[r2SCAN] BSb6Ti10 (P-31m), Sb-121 Mossbauer data: δ(Sb) relative to InSb = 1.93 mm/s, quadrupolar coupling constant at the Sb nucleus = 6.14 mm/s, Vzz(Sb) = -14.0 ×10²¹ V/m², asymmetry parameter of the electric field gradient at Sb = 0.86
[r2SCAN] CaNbO6Sb (P-31c), Sb-121 Mossbauer data: δ(Sb) relative to InSb = 8.16 mm/s, quadrupolar coupling constant at the Sb nucleus = -0.88 mm/s, Vzz(Sb) = 2.00 ×10²¹ V/m², asymmetry parameter of the electric field gradient at Sb = 0.00
[r2SCAN] NiSb2Ti5 (I4/mcm), Sb-121 Mossbauer data: δ(Sb) relative to InSb = 2.19 mm/s, quadrupolar coupling constant at the Sb nucleus = -5.56 mm/s, Vzz(Sb) = 12.7 ×10²¹ V/m², asymmetry parameter of the electric field gradient at Sb = 0.82
[r2SCAN+rVV10] S3SbTl3 (R3m), Sb-121 Mossbauer data: δ(Sb) relative to InSb = -3.09 mm/s, quadrupolar coupling constant at the Sb nucleus = 10.97 mm/s, Vzz(Sb) = -25.0 ×10²¹ V/m², asymmetry parameter of the electric field gradient at Sb = 0.00
[r2SCAN+rVV10] Ag2BaSb2Sn (P-3m1), Sb-121 Mossbauer data: δ(Sb) relative to InSb = 0.07 mm/s, quadrupolar coupling constant at the Sb nucleus = 2.79 mm/s, Vzz(Sb) = -6.37 ×10²¹ V/m², asymmetry parameter of the electric field gradient at Sb = 0.00
[r2SCAN] O2RbSb (C2/c), Sb-121 Mossbauer data: δ(Sb) relative to InSb = -1.04 mm/s, quadrupolar coupling constant at the Sb nucleus = 16.75 mm/s, Vzz(Sb) = -38.2 ×10²¹ V/m², asymmetry parameter of the electric field gradient at Sb = 0.58
[r2SCAN] GeSb2Sc6Se3 (C2/m), Sb-121 Mossbauer data: δ(Sb) relative to InSb = 1.47 mm/s, quadrupolar coupling constant at the Sb nucleus = 0.31 mm/s, Vzz(Sb) = -0.72 ×10²¹ V/m², asymmetry parameter of the electric field gradient at Sb = 0.03
[r2SCAN] Pd2Pt8Sb (C2/m), Sb-121 Mossbauer data: δ(Sb) relative to InSb = 2.41 mm/s, quadrupolar coupling constant at the Sb nucleus = -1.41 mm/s, Vzz(Sb) = 3.21 ×10²¹ V/m², asymmetry parameter of the electric field gradient at Sb = 0.82
[r2SCAN] CoSb2Ti4 (I4/mcm), Sb-121 Mossbauer data: δ(Sb) relative to InSb = 1.11 mm/s, quadrupolar coupling constant at the Sb nucleus = -2.70 mm/s, Vzz(Sb) = 6.16 ×10²¹ V/m², asymmetry parameter of the electric field gradient at Sb = 0.35